Computed values

Calculations on CuTa₂Se₆ (C2/m) with r2SCAN+rVV10 yield a principal component of the electric field gradient at the copper site of -0.53 ×10²¹ V/m², a quadrupole asymmetry parameter for copper of 0.63, a magnitude of the Cu quadrupole coupling constant of 2.83 MHz, a highest ν_NQR(Cu) of 1.51 MHz, a principal component of the electric field gradient at the tantalum site of 10.6 ×10²¹ V/m² and a quadrupole asymmetry parameter for tantalum of 0.92.

With r2SCAN+rVV10, we obtain for C₂₄H₂₄CuN₆O₁₄S₂ (P1̄) a formation energy relative to the convex hull of 199 meV atom⁻¹, a cohesive energy of the solid of 4.96 eV/atom and a theoretical density of 1.76 g/cm3.

Calculations on hole-type charge carriers in AlB2-type hafnium diboride with r2SCAN with spin–orbit coupling (remark: The undoped crystal's own electrons and holes change the coefficient by 10 μV/K or more up to 10²¹ per cm³ at 300 K, up to 10²¹ at 600 K and up to 10²¹ at 900 K, and the second set's often at heavier doping and lower temperature too. Those values, of which some even have their sign reversed, hang on the overlap, and on giving electrons and holes the same relaxation time. r2SCAN can close a real gap. HSE06 gives these bands no gap) yield a Seebeck coefficient at 300 K and a carrier concentration of 1e+18 cm⁻³ of -11 μV K⁻¹, a Seebeck coefficient at 300 K and a carrier concentration of 1e+19 cm⁻³ of -11 μV K⁻¹, a Seebeck coefficient at 300 K and a carrier concentration of 1e+20 cm⁻³ of -11 μV K⁻¹ and a Seebeck coefficient at 300 K and a carrier concentration of 1e+21 cm⁻³ of -14 μV K⁻¹.

With r2SCAN, we obtain for a (101)-oriented surface of WNiPt (P2₁/m) (spin-paired calculation) a vacuum work function of 4.8 eV.